Calculated properties

1T-PtS2 by HSE06 with spin-orbit coupling where it matters, at 300 K → electron density-of-states effective mass (HSE06) 1.30 m₀